First-principles data

At the r²SCAN level, Fe5Pt3 (Cmmm) shows a conventional cell volume of 217.1 Å³ and a number of atoms in the cell of 16.
According to PBE, HfTiTe4 (Pc) has a unit cell volume of 331.5 Å³ and a number of formula units Z of 2.
At the MACE-MPA-0 (machine-learned potential) level, ZrNbCN (P4/mmm) shows a unit-cell volume of 47.05 Å³ and a number of formula units Z of 1.
According to r²SCAN, LaAuGa6 (P4/mmm) has a unit-cell volume of 157.4 Å³ and a number of formula units Z of 1.
According to PBE, HfV2 (P63/mmc) has a unit-cell volume of 195.4 Å³ and a number of formula units Z of 4.
At the r2SCAN+SOC level, CdHgSSe (R3m) shows a volume of the conventional unit cell (hexagonal axes) of 654.1 Å³ and a number of formula units Z of 6.
According to PBEsol, PtCuIr (F-43m) has a conventional cell volume of 181.4 Å³ and a number of formula units Z of 4.
According to vdW-DF-cx, LiNbO2 (R3m) has a conventional cell volume (hexagonal axes) of 116.3 Å³ and a number of formula units Z of 3.
According to r²SCAN, Mg2Cd3S4Se (Imm2) has a unit-cell volume of 498.7 Å³ and a number of atoms in the cell of 20.
At the r2SCAN+rVV10 level, C11H8AgN5O3 (P-1) shows a cell volume of 556.1 Å³ and a number of atoms in the cell of 56.
According to PBEsol, HfTaIn4 (P4/mmm) has a unit cell volume of 130.7 Å³, a number of atoms in the cell of 6 and a volume per atom of 21.79 Å³.
At the MACE-MPA-0 (machine-learned potential) level, CsLiMoO4 (P63) shows a unit cell volume (Z = 2) of 285.5 Å³.